First-principles data

PET-OMat-S (machine-learned potential) gives a neutral Mg vacancy in MgSc2Zn (P4mm) (32-atom cell, from the pure elements) an energy of formation of 1.48 eV.